Crystal, Space group, Case, Theory, Calculated bandgap energy [eV]
rock-salt TiC, -, "ε_biax = +2.4% in the (001) plane, all other strains zero", rev-vdW-DF2, 0.0
tetragonal Ge2SiC, "P-4m2, no. 115", +1.5% (001) biaxial strain, DFT-PBEsol, 0.0
orthorhombic Si2N2O, "Cmc21, no. 36", -, DFT-PBE, 5.1